[DFT (r2SCAN)] Ca6Co(CN2)2N3 (P21212, orthorhombic): elastic constant (C11) = 133 GPa, elastic constant (C12) = 49.4 GPa, elastic constant (C13) = 41.1 GPa, elastic constant (C22) = 77.7 GPa, elastic constant (C23) = 28.1 GPa, elastic constant (C33) = 133 GPa
[r2SCAN+rVV10] ZrTeS (P3m1, trigonal): elastic constant (C11) = 101 GPa, elastic constant (C12) = 23.7 GPa, elastic constant (C13) = 9.4 GPa, elastic constant (C33) = 35.4 GPa, elastic constant (C44) = 10.3 GPa, elastic constant (C14) = -3.1 GPa
[DFT (r2SCAN)] LiScSiO4 (Pnma): elastic constant (C44) = 56.8 GPa, elastic constant (C55) = 67.9 GPa, elastic constant (C66) = 70.5 GPa
[DFT (r2SCAN)] MnSn3S6 (P21/m, monoclinic): elastic constant (C44) = 19.2 GPa, elastic constant (C55) = 18.6 GPa, elastic constant (C66) = 22.0 GPa, elastic constant (C15) = -14.0 GPa, elastic constant (C25) = -5.5 GPa, elastic constant (C35) = -3.4 GPa
[DFT (r2SCAN)] BaMg11 (I41/amd, tetragonal): elastic constant (C11) = 72.2 GPa, elastic constant (C12) = 15.3 GPa, elastic constant (C13) = 12.6 GPa, elastic constant (C33) = 76.3 GPa, elastic constant (C44) = 28.6 GPa, elastic constant (C66) = 22.7 GPa
[DFT (r2SCAN)] Hf2TiTaN (P4/mmm): elastic constant (C11) = 296 GPa, elastic constant (C12) = 108 GPa, elastic constant (C13) = 133 GPa, elastic constant (C33) = 267 GPa, elastic constant (C44) = 121 GPa, elastic constant (C66) = 111 GPa
[DFT (r2SCAN)] Fe2Pd6Cu (Fmmm, orthorhombic): elastic constant (C11) = 226 GPa, elastic constant (C12) = 167 GPa, elastic constant (C13) = 131 GPa, elastic constant (C22) = 213 GPa, elastic constant (C23) = 159 GPa, elastic constant (C33) = 236 GPa
[r2SCAN+U] Mn2FeTi3(PO4)6 (R3, rhombohedral): elastic constant (C11) = 218 GPa, elastic constant (C12) = 94.5 GPa, elastic constant (C13) = 85.6 GPa, elastic constant (C33) = 191 GPa, elastic constant (C44) = 48.1 GPa, elastic constant (C14) = -2.1 GPa
[DFT (r2SCAN)] MgRh2Al (P4/mmm, tetragonal): elastic constant (C11) = 299 GPa, elastic constant (C12) = 106 GPa, elastic constant (C13) = 101 GPa, elastic constant (C33) = 258 GPa, elastic constant (C44) = 100 GPa, elastic constant (C66) = 96.5 GPa
[DFT (r2SCAN)] CaY3Ni8 (R3m, rhombohedral): elastic constant (C11) = 187 GPa, elastic constant (C12) = 92.3 GPa, elastic constant (C13) = 86.6 GPa, elastic constant (C33) = 195 GPa, elastic constant (C44) = 40.8 GPa, elastic constant (C14) = -9.4 GPa
[DFT (r2SCAN)] HfZrTiPd4As4 (Pm, monoclinic): elastic constant (C46) = -1.9 GPa
[DFT (r2SCAN)] BaZn2(BO3)2 (P212121, orthorhombic): elastic constant (C11) = 161 GPa, elastic constant (C12) = 53.5 GPa, elastic constant (C13) = 58.1 GPa, elastic constant (C22) = 77.9 GPa, elastic constant (C23) = 74.6 GPa, elastic constant (C33) = 119 GPa